Simulation summary

Crystal  Space group  System  Functional  Remark  Result
Lu5Ni2In4  Pbam  -  r²SCAN  -  mean Bader charge (Lu) 1.41 e; mean Bader charge (Ni) -1.42 e; mean Bader charge (In) -1.05 e
Ir3 La5 Y1  Cm  (201)-oriented surface  r²SCAN  -  surface energy 0.60 J/m²
K3 S4 U1  P2/c  -  r²SCAN+rVV10  -  mean Bader charge (K) 0.81 e; mean Bader charge (U) 2.19 e; mean Bader charge (S) -1.15 e
Ni1 Si2 Y1 Zn1  I-4m2  -  optB86b-vdW  -  volume 15.7 Å³ per atom
Ir2P contact on CdTe(110)  -  -  r²SCAN  -  interface energy 0.88 J/m²
orthorhombic barium titanium oxide  -  titanium-site niobium (Nb_Ti)  DD-RSH-CAM  further charges may be stable; By its imaginary polar vibration the perfect crystal would distort at 0 K, and these numbers are for the undistorted form  transition level above valence band (+1/0) 3.50 eV; transition level below conduction band (+1/0) 1.43 eV
Ba1 P1 Zn1  C2/m  -  r²SCAN+rVV10  -  resistivity times mean free path along worst axis 363 ×10⁻¹⁶ Ω m²
CdZnTe2(112) [zincblende (110)] with an InGaSb2(100) [zincblende (110)] overlayer, fit 4  -  -  HSE  not checked against measurements  valence offset (film less substrate) 0.79 eV; conduction offset (film less substrate) -0.63 eV
Al1 Nb1 Ti1  P63/mmc  +2.4% shear strain between [11-20] and [1-100]  MACE-MPA-0 (machine-learned potential)  -  energy relative to the unstrained cell 2.199 meV/atom; shear stress 1.746 GPa
RbB3N2H12  P21/c  -  r²SCAN  -  distance to the next valence band 0.00 eV
C28H20Br2HgN8O2  P-1  H vacancy, site 2i at 0.21 0.16 0.21, in equilibrium with the phases into which the crystal would decompose  r²SCAN+rVV10 with HSE06 band edges  -  formation energy with Fermi level in mid gap 2.13 eV
C24H16Cl2CuN2O4  P-1  -  r²SCAN+rVV10 shifted to the HSE06 gap  -  refractive index at 589 nm (at 40° from a) 1.69; refractive index at 589 nm (at 10° from b) 1.79; refractive index at 589 nm (at 47° from c) 1.99
ErTa3O9  P21/m  -  r²SCAN  -  shear modulus 94 GPa; Young's modulus 234 GPa
gadolinium iron borate (GdFe3(BO3)4)  R32  -  r²SCAN+U  -  largest spin moment within a sphere 6.90 μB
Bi2 Nb1 Ta1  Pmm2  +2% biaxial strain in the (010) plane  r²SCAN  -  lowest optical phonon at the zone centre (negative if imaginary) 36.76 cm⁻¹
Al2 Ni1 Se4  R-3m  -  r²SCAN+rVV10  -  bulk modulus 39 GPa
ζ-Ti4N3  -  -  r²SCAN  -  root-mean-square Fermi velocity 3.26 10⁵ m/s; plasma frequency along a 3.29 eV; plasma frequency along b 3.29 eV; plasma frequency along c 3.96 eV
Cu1 K2 Ni1 O4  Fdd2  -  r²SCAN+U  -  net moment 0.00 μB per atom
Ba1 Cu2 Li1 P2  P-3m1  -  r²SCAN  -  electrons per atom (filled shells, Ba 5p) 6.0; band centre from the Fermi level (filled shells, Ba 5p) -13.28 eV; electrons per atom (filled shells, Cu 3d) 9.7; band centre from the Fermi level (filled shells, Cu 3d) -3.05 eV; electrons per atom (filled shells, P 3p) 4.5; band centre from the Fermi level (filled shells, P 3p) -2.93 eV
Au1 Si1 Sn2 Sr1  I4mm  -  r²SCAN  without LO-TO splitting  top optical phonon 335 cm⁻¹
GaAsSb (37.5% Sb)/AlGaAs (25% Al) heterojunction, strained to GaP0.625Sb0.375 (001)  -  -  HSE06 with spin–orbit coupling  -  electron barrier from the first layer into the second 0.0672 eV; hole barrier from the first layer into the second 0.636 eV; calculated first layer's gap 0.841 eV; calculated second layer's gap 1.54 eV
germanium diselenide (GeSe2)  P42/nmc  -  r²SCAN+rVV10  -  net moment 0.00 μB per atom
marcasite-type osmium ditelluride  -  -  HSE  -  calculated band gap 1.12 eV
Co1 Pd3 Sb4 Sc4  P-43m  double counting: fixed, bands: pbesol, kelvin: 600  PBEsol+DMFT at 600 K with a fixed double counting  -  magnetic ions' share of the states at the poorer edge of the gap by DMFT, taken as 0 if there is no gap or a wide band sets it 0.00 %